Simulation summary

r2SCAN meta-GGA run on La3MgAl2O9 [P-3m1, No. 164] finished: unscreened plasma energy of free electrons = 1.62 eV, least unscreened plasma energy over polarisations = 1.26 eV, lowest plasmon = 1.24 eV, width of clear window above plasmon = 0.00 eV, sunlight absorbed by an opaque piece = 82 %, daylight through a 10 nm film = 96 %
r2SCAN meta-GGA run on SrPdSi [P21/c] finished: unscreened plasma energy of free electrons = 2.58 eV, least unscreened plasma energy over polarisations = 2.25 eV, lowest plasmon = 12.53 eV, plasmonic quality −ε1/ε2 at 633 nm = 0.22, sunlight absorbed by an opaque piece = 47 %, daylight through a 10 nm film = 33 %
r2SCAN meta-GGA run on Ti2Ni2GeSb [I-42d, No. 122] finished: unscreened plasma energy of free electrons = 2.84 eV, least unscreened plasma energy over polarisations = 2.64 eV, lowest plasmon = 16.88 eV, sunlight absorbed by an opaque piece = 55 %, daylight through a 10 nm film = 19 %, width of hyperbolic range = 0.00 eV
r2SCAN meta-GGA run on SrRhPdSn2 [P4/nmm, No. 129] finished: unscreened plasma energy of free electrons = 4.32 eV, least unscreened plasma energy over polarisations = 3.37 eV, lowest plasmon = 12.29 eV, plasmonic quality −ε1/ε2 at 633 nm = 0.64, sunlight absorbed by an opaque piece = 38 %, daylight through a 10 nm film = 37 %